First-principles data

At the MS1 level, trigonal In$_2$AlPAs$_2$ (space group P3m1, trigonal) shows a unit-cell volume of 310.2 Å³, a number of formula units Z of 2 and a volume per atom of 25.85 Å³.
According to r2SCAN, cubic TiFeCoIn (space group F$\bar{4}$3m, cubic) has a cell volume V of 217.1 Å³ and a number of formula units Z of 4.
According to MS-B86bl, trigonal BaMg$_2$N$_2$ (space group P$\bar{3}$m1, trigonal) has a unit-cell volume of 80.15 Å³ and a number of atoms in the cell of 5.
According to r2SCAN, rhombohedral PbHg$_2$MgTe$_4$ (space group R3m, rhombohedral) has a volume of the unit cell (hexagonal axes, Z = 3) of 908.4 Å³.